Formula & Space group & Functional & E_vac − E_F [eV] \\
\hline
AlCo₃Ta₂(11-22) & #194 & r2SCAN & 4.46 \\